{"formula": "La5 Se8 Sr1", "sg": "No. 82", "xc": "r²SCAN+rVV10", "M_tot [μB per formula unit]": 0.00}
{"formula": "Cd4 Mn2 S3 Se3", "sg": "No. 156", "xc": "revTPSS", "remark": "another spin order may be lower", "total magnetization per formula unit [μB]": 10.00}
{"formula": "Ti2RhAu", "sg": "I4/mmm", "xc": "r²SCAN", "magnetic moment per formula unit [μB]": 0.00}
{"formula": "C3 Sr1", "sg": "No. 14", "xc": "r²SCAN+rVV10", "net magnetic moment [μB per formula unit]": 0.00}